DFT (r2SCAN) run on Mo16Ru19Ir18Zn27 (space group Amm2) finished: volume of the conventional unit cell = 2254 Å³, number of formula units Z = 2
PET-OMat-S+D3(BJ) (machine-learned potential) run on Na2PtI6 (space group R-3) finished: volume of the conventional unit cell (hexagonal axes) = 901.0 Å³, number of atoms in the cell = 27, volume per atom = 33.37 Å³